According to r2SCAN+rVV10, 2H-tungsten(IV) sulfide (P63/mmc) has a phonon contribution to the Helmholtz free energy (T = 50 K) of 53 meV atom⁻¹, a phonon contribution to the Helmholtz free energy (T = 100 K) of 51 meV atom⁻¹, a phonon contribution to the Helmholtz free energy (T = 200 K) of 40 meV atom⁻¹, a phonon contribution to the Helmholtz free energy (T = 298 K) of 21 meV atom⁻¹, a phonon contribution to the Helmholtz free energy (T = 600 K) of -76 meV atom⁻¹ and a phonon contribution to the Helmholtz free energy (T = 1000 K) of -262 meV atom⁻¹.

According to r2SCAN+rVV10, Au2BaSiSe4 (I222) has a phonon contribution to the Helmholtz free energy (T = 50 K) of 25 meV atom⁻¹, a phonon contribution to the Helmholtz free energy (T = 100 K) of 18 meV atom⁻¹, a phonon contribution to the Helmholtz free energy (T = 200 K) of -10 meV atom⁻¹, a phonon contribution to the Helmholtz free energy (T = 298 K) of -49 meV atom⁻¹, a phonon contribution to the Helmholtz free energy (T = 600 K) of -211 meV atom⁻¹ and a phonon contribution to the Helmholtz free energy (T = 1000 K) of -485 meV atom⁻¹.

According to r2SCAN meta-GGA, thortveitite-type indium pyrosilicate has a phonon contribution to the Helmholtz free energy (T = 50 K) of 85 meV atom⁻¹, a phonon contribution to the Helmholtz free energy (T = 100 K) of 84 meV atom⁻¹, a phonon contribution to the Helmholtz free energy (T = 200 K) of 76 meV atom⁻¹, a phonon contribution to the Helmholtz free energy (T = 298 K) of 62 meV atom⁻¹, a phonon contribution to the Helmholtz free energy (T = 600 K) of -13 meV atom⁻¹ and a phonon contribution to the Helmholtz free energy (T = 1000 K) of -165 meV atom⁻¹.

At the r2SCAN meta-GGA level, BiGaCr2S6 (P21/m) shows a phonon contribution to the Helmholtz free energy (T = 50 K) of 42 meV atom⁻¹, a phonon contribution to the Helmholtz free energy (T = 100 K) of 39 meV atom⁻¹, a phonon contribution to the Helmholtz free energy (T = 200 K) of 24 meV atom⁻¹, a phonon contribution to the Helmholtz free energy (T = 298 K) of 0.0 meV atom⁻¹, a phonon contribution to the Helmholtz free energy (T = 600 K) of -115 meV atom⁻¹ and a phonon contribution to the Helmholtz free energy (T = 1000 K) of -326 meV atom⁻¹.

According to r2SCAN+rVV10, Hg4TeS3 (Pmn21) has a phonon contribution to the Helmholtz free energy (T = 50 K) of 20 meV atom⁻¹, a phonon contribution to the Helmholtz free energy (T = 100 K) of 10 meV atom⁻¹, a phonon contribution to the Helmholtz free energy (T = 200 K) of -23 meV atom⁻¹, a phonon contribution to the Helmholtz free energy (T = 298 K) of -68 meV atom⁻¹, a phonon contribution to the Helmholtz free energy (T = 600 K) of -248 meV atom⁻¹ and a phonon contribution to the Helmholtz free energy (T = 1000 K) of -546 meV atom⁻¹.

According to r2SCAN meta-GGA, BaRuO4 (barium ruthenium oxide) (P21/c) has a phonon contribution to the Helmholtz free energy (T = 50 K) of 56 meV atom⁻¹, a phonon contribution to the Helmholtz free energy (T = 100 K) of 52 meV atom⁻¹, a phonon contribution to the Helmholtz free energy (T = 200 K) of 36 meV atom⁻¹, a phonon contribution to the Helmholtz free energy (T = 298 K) of 10 meV atom⁻¹, a phonon contribution to the Helmholtz free energy (T = 600 K) of -105 meV atom⁻¹ and a phonon contribution to the Helmholtz free energy (T = 1000 K) of -314 meV atom⁻¹.

At the r2SCAN+U level, K2Fe(SO4)2·2H2O (P-1) shows a phonon contribution to the Helmholtz free energy (T = 50 K) of 131 meV atom⁻¹, a phonon contribution to the Helmholtz free energy (T = 100 K) of 129 meV atom⁻¹, a phonon contribution to the Helmholtz free energy (T = 200 K) of 119 meV atom⁻¹, a phonon contribution to the Helmholtz free energy (T = 298 K) of 104 meV atom⁻¹, a phonon contribution to the Helmholtz free energy (T = 600 K) of 26 meV atom⁻¹ and a phonon contribution to the Helmholtz free energy (T = 1000 K) of -124 meV atom⁻¹.

At the r2SCAN+rVV10 level, Ga2Mg2Se4S (P-3m1) shows a phonon contribution to the Helmholtz free energy (T = 50 K) of 33 meV atom⁻¹, a phonon contribution to the Helmholtz free energy (T = 100 K) of 29 meV atom⁻¹, a phonon contribution to the Helmholtz free energy (T = 200 K) of 10 meV atom⁻¹, a phonon contribution to the Helmholtz free energy (T = 298 K) of -19 meV atom⁻¹, a phonon contribution to the Helmholtz free energy (T = 600 K) of -151 meV atom⁻¹ and a phonon contribution to the Helmholtz free energy (T = 1000 K) of -385 meV atom⁻¹.